DFT results

Crystal; Space group; Case; Functional; Maximum first-shell bond length around selenium [angstrom]; Volumetric change [%]
CuBSSe; Cc; at 8 GPa; HSE; 2.040; -6.361